Compound & Space group & Method & Result \\
\hline
CrSi2 & #139 & GGA-PBE & conventional cell volume 71.43 Å³; number of atoms in the cell 6 \\
Fe7Ta6 μ phase & - & PET-OMat-S (machine-learned potential) & conventional cell volume (hexagonal axes, Z = 3) 545.5 Å³ \\